When K₂CN₄O₅ (P2₁/c, No. 14) is calculated with r2SCAN meta-GGA, the distance to the convex hull is 390 meV/atom, the E_coh is 4.25 eV per atom and the calculated density is 2.27 g/cm³. When SrZrAs₂ (R3m, No. 160) is calculated with r²SCAN+rVV10, the unscreened Drude plasma frequency ħω_p is 1.81 eV, the smallest principal Drude plasma energy ħω_p is 1.26 eV, the lowest volume plasmon energy Ep is 0.46 eV, the extent of the optically clear region above the plasmon energy is 0.19 eV, the solar absorptance of an opaque sample is 59 % and the daylight transmission at 10 nm thickness is 53 %. We ran r2SCAN meta-GGA on K2SmP2S7 (C2) and found that its powder SHG coefficient is 3.58 pm/V, its largest second-harmonic generation d coefficient for all-parallel polarisations is 5.75 pm/V and its nonlinear optical Miller delta δM is 0.119 pm/V. When SrMgIr₂Si (P4/nmm, No. 129) is calculated with r2SCAN meta-GGA, the mean imaginary part of the interband dielectric function from 800 to 2500 nm is 26. We ran r²SCAN+rVV10 on non-crystalline Hf₀.₃₅La₀.₂₅Y₀.₂₅Ti₀.₁₅O₁.₇₅ (remark: a learned potential made the glass; this method failed its lab check; its conductivities tend to be low) and found that its thermal conductivity at 100 K from Allen-Feldman theory is 0.421 W/mK, its thermal conductivity at 150 K from Allen-Feldman theory is 0.573 W/mK, its thermal conductivity at 200 K from Allen-Feldman theory is 0.683 W/mK, its thermal conductivity at 250 K from Allen-Feldman theory is 0.760 W/mK, its thermal conductivity at 400 K from Allen-Feldman theory is 0.878 W/mK and its thermal conductivity at 500 K from Allen-Feldman theory is 0.914 W/mK. When Mg substituting for Zn in ZnSiO3 (Pnc2) (1 in 8) is calculated with r2SCAN meta-GGA, the calculated largest eigenvalue gap in the neighborhood of the Fermi level is 3.737 eV and the calculated energy of the lowest unoccupied state relative to the highest occupied state is 3.737 eV. When BaTm₆Ge₇O₂₄ (P2₁/m, No. 11) is calculated with HSE06 hybrid DFT (remark: 4f levels left out), the calculated Eg (direct) is 5.63 eV. We ran r2SCAN meta-GGA on a Lu/AlGaAs₂(001) Schottky junction and found that its interface energy per unit area is -2.49 J/m2. We ran r²SCAN+rVV10 on TlCoZrSe₃ (P2₁/m, No. 11) and found that its electron density-of-states effective mass is 1.2 mₑ, its effective density of states in the conduction band at 300 K is 3.3e+19 cm^-3, its energy offset of the next same-spin conduction band is 0.01 eV, its valence-band hole effective mass is 3.0 mₑ, its hole DOS effective mass is 5.4 mₑ and its Nv at 300 K is 3.2e+20 cm^-3. When Sc₃CuPt (P2/m, No. 10) (1 + 1 superlattice) is calculated with r2SCAN meta-GGA, the calculated density is 6.522 g/cm³, the average nearest-neighbor distance is 2.759 Å, the unit cell dimension a is 5.602 Å, the b-axis lattice constant is 4.529 Å, the c-axis length is 7.897 Å and the conventional unit-cell parameter β is 90.04 degrees. When CaCo₄As₁₂ (Im-3, No. 204) is calculated with r2SCAN meta-GGA, the nearest-neighbour Co–As distance is 2.36 Å and the nearest-neighbour Ca–As distance is 3.13 Å. We ran r2SCAN meta-GGA on Ni₄B₃ (C2/c, No. 15) (remark: metallic, and in good metals electrons carry most of the heat) and found that its carrier thermal conductivity LσT at 300 K calculated with PBEsol is 22 W/mK, its K/G is 2.31, its longitudinal elastic wave velocity (vl) is 6.97 km/s, its transverse speed of sound is 3.65 km/s, its Debye sound velocity vD is 4.09 km/s, its T_Debye is 600 K and its theoretical minimum κL is 1.9 W/mK.